- pre-perovskite TiPbO3: r²SCAN isochoric heat capacity (50 K) 23.5 J/(mol K), isochoric heat capacity (100 K) 48.5 J/(mol K), isochoric heat capacity (200 K) 82.0 J/(mol K), isochoric heat capacity (298 K) 99.5 J/(mol K), isochoric heat capacity (600 K) 116.5 J/(mol K), isochoric heat capacity (1000 K) 121.5 J/(mol K); vs experiment: TiPbO3 (P4mm): heat capacity = 104.4 J/(mol K) (298 K)
- scheelite-type ReAgO4: r²SCAN isochoric heat capacity (50 K) 41.4 J/(mol K), isochoric heat capacity (100 K) 69.6 J/(mol K), isochoric heat capacity (200 K) 99.0 J/(mol K), isochoric heat capacity (298 K) 114.6 J/(mol K), isochoric heat capacity (600 K) 136.2 J/(mol K), isochoric heat capacity (1000 K) 144.6 J/(mol K)
- Sr2FeScO5 [Cmc21]: r2SCAN+U isochoric heat capacity (50 K) 27.9 J/(mol K), isochoric heat capacity (100 K) 80.1 J/(mol K), isochoric heat capacity (200 K) 151.2 J/(mol K), isochoric heat capacity (298 K) 182.7 J/(mol K), isochoric heat capacity (600 K) 212.4 J/(mol K), isochoric heat capacity (1000 K) 219.6 J/(mol K)
- Pt2ErSi2 [P4/nmm]: r²SCAN isochoric heat capacity (50 K) 44.5 J/(mol K), isochoric heat capacity (100 K) 75.0 J/(mol K), isochoric heat capacity (200 K) 104.0 J/(mol K), isochoric heat capacity (298 K) 114.0 J/(mol K), isochoric heat capacity (600 K) 122.0 J/(mol K), isochoric heat capacity (1000 K) 123.5 J/(mol K)
- Ag2RuF8 [C2/m]: r²SCAN isochoric heat capacity (50 K) 77 J/(mol K), isochoric heat capacity (100 K) 141 J/(mol K), isochoric heat capacity (200 K) 206 J/(mol K), isochoric heat capacity (298 K) 235 J/(mol K), isochoric heat capacity (600 K) 263 J/(mol K), isochoric heat capacity (1000 K) 270 J/(mol K)
- WNbBa2N5 [Cmc21]: r²SCAN isochoric heat capacity (50 K) 45.9 J/(mol K), isochoric heat capacity (100 K) 90.9 J/(mol K), isochoric heat capacity (200 K) 144.9 J/(mol K), isochoric heat capacity (298 K) 174.6 J/(mol K), isochoric heat capacity (600 K) 207.9 J/(mol K), isochoric heat capacity (1000 K) 217.8 J/(mol K)
- PbSrGeO4 [P212121]: r²SCAN isochoric heat capacity (50 K) 37.8 J/(mol K), isochoric heat capacity (100 K) 77.7 J/(mol K), isochoric heat capacity (200 K) 120.4 J/(mol K), isochoric heat capacity (298 K) 140.7 J/(mol K), isochoric heat capacity (600 K) 163.8 J/(mol K), isochoric heat capacity (1000 K) 170.1 J/(mol K)
- Cs2PbN2O6Cl2 [I41/amd]: r²SCAN isochoric heat capacity (50 K) 126 J/(mol K), isochoric heat capacity (100 K) 187 J/(mol K), isochoric heat capacity (200 K) 221 J/(mol K), isochoric heat capacity (298 K) 242 J/(mol K), isochoric heat capacity (600 K) 286 J/(mol K), isochoric heat capacity (1000 K) 307 J/(mol K)
- Na2FeSO4F3 [P21/m]: r2SCAN+U isochoric heat capacity (50 K) 46 J/(mol K), isochoric heat capacity (100 K) 104 J/(mol K), isochoric heat capacity (200 K) 173 J/(mol K), isochoric heat capacity (298 K) 207 J/(mol K), isochoric heat capacity (600 K) 249 J/(mol K), isochoric heat capacity (1000 K) 264 J/(mol K)
- ReO2F3 [P21/c]: r2SCAN+rVV10 isochoric heat capacity (50 K) 27.0 J/(mol K), isochoric heat capacity (100 K) 56.4 J/(mol K), isochoric heat capacity (200 K) 93.0 J/(mol K), isochoric heat capacity (298 K) 112.2 J/(mol K), isochoric heat capacity (600 K) 135.6 J/(mol K), isochoric heat capacity (1000 K) 144.0 J/(mol K)
- CdGa4Sb4Se [R3m]: r2SCAN+rVV10 isochoric heat capacity (50 K) 95 J/(mol K), isochoric heat capacity (100 K) 173 J/(mol K), isochoric heat capacity (200 K) 225 J/(mol K), isochoric heat capacity (298 K) 238 J/(mol K), isochoric heat capacity (600 K) 246 J/(mol K), isochoric heat capacity (1000 K) 248 J/(mol K)
- KZn4SbO7 [P63mc]: r²SCAN isochoric heat capacity (50 K) 53 J/(mol K), isochoric heat capacity (100 K) 126 J/(mol K), isochoric heat capacity (200 K) 211 J/(mol K), isochoric heat capacity (298 K) 256 J/(mol K), isochoric heat capacity (600 K) 303 J/(mol K), isochoric heat capacity (1000 K) 316 J/(mol K)